First-principles data

BaNiZnGa2 in P4/mmm, #123 by r2SCAN → Ga 4s PDOS per atom integrated over occupied states 1.5, occupied Ga 4s band center relative to the Fermi level -6.29 eV, Ga 4p PDOS per atom integrated over occupied states 2.5, occupied Ga 4p band center relative to the Fermi level -2.74 eV
BeSeO4 in I-4 by r2SCAN (remark: without LO-TO splitting) → ω_max(Γ) 899 cm^-1
Sc4CoCu2 in Cmmm, #65 by r2SCAN+SOC → MAE/V 0.078 MJ/m³, magneto-crystalline anisotropy energy E_MCA 0.063 meV per magnetic atom
Sc2RhZn3 in R-3m, #166 by r2SCAN → electric field gradient V_zz at Zn -4.18 ×10²¹ V/m², electric field gradient asymmetry η at the zinc nucleus 0.34, magnitude of the Zn quadrupole coupling constant 12.3 MHz, highest zero-field quadrupole resonance frequency of the Zn nuclei 3.62 MHz